First-principles data

At the HSE06 hybrid DFT level, Rb2K2HgBi2 (R-3m) shows a calculated band-gap energy of 0.93 eV.
According to HSE06 hybrid DFT, FrAuBr3 (I4/mmm) has a calculated band-gap energy of 0.87 eV.
According to r2SCAN meta-GGA, Ca2InGa7 (P-4m2) has a N_3d(EF) of Ca in states/(eV·Ca atom) of 0.13, a N_5s(EF) of In in states/(eV·In atom) of 0.078, a N_5p(EF) of In in states/(eV·In atom) of 0.13, a N_4s(EF) of Ga in states/(eV·Ga atom) of 0.042 and a N_4p(EF) of Ga in states/(eV·Ga atom) of 0.16.
According to r2SCAN with HSE06 band edges, a Cr substitutional on Al (Cr_Al) in Al3O3N (R-3m) (site 9d at 0.5 0 0.5) (remark: further charges may be stable) has a PL FWHM (300 K, electron capture, initial charge +1) of 0.69 eV.
According to r2SCAN+rVV10, TlUSeS2 (Pmmn) has a CBM effective mass of 1.30 m_e.
At the r2SCAN+rVV10 shifted to the HSE06 gap level, Cs2SrUSe4 (P2/m) shows a calculated onset–gap separation (E_onset − E_gap) of 0.58 eV, a direct absorption onset at α = 10 μm⁻¹ of 3.32 eV, a direct optical absorption coefficient α at λ = 589 nm of 0.00 per μm and a theoretical maximum power conversion efficiency of a 0.5 μm thick solar cell from direct absorption of 4.3 %.
At the SCAN level, AgScS2 (P3m1) (remark: doubtful: it includes the strain energy of another functional's geometry) shows a heat of formation of -1.43 eV atom⁻¹.
According to r2SCAN+rVV10, the (01-15) surface of Rb3TlI4 (R-3m) has a specific surface energy of 0.18 J m-2.
At the HSE06 hybrid DFT level, Ag2ScInS4 (I-4) (1 + 1 superlattice) shows a calculated density of 4.246 g cm⁻³, a mean distance to the closest neighbouring atom of 2.488 Å, a cell length a of 5.861 Å, a length of lattice vector c of 11.47 Å, an average nearest-neighbor distance around In (CN = 4) of 2.468 Å and an average nearest-neighbor distance around Sc (CN = 4) of 2.454 Å.
At the r2SCAN with spin–orbit coupling level, CsRbIn2I8 (R-3) shows a valence-band spin splitting Δv of 0.00 meV, a valence-band spin-splitting coefficient α of 0.00 eV Å, a CB spin splitting of 0.00 meV and a conduction-band spin-splitting coefficient α of 0.00 eV Å.
According to r2SCAN meta-GGA, Hf4AuInC2 (P-6m2) has an imaginary part of the dielectric constant due to interband transitions at 3 eV of 12 and an imaginary part of the dielectric constant due to interband transitions at 5 eV of 9.1.
At the r2SCAN meta-GGA level, SrPtZnGa2 (I-4m2) shows a density of states at the Fermi energy including spin-orbit interaction of 0.46 per eV per atom.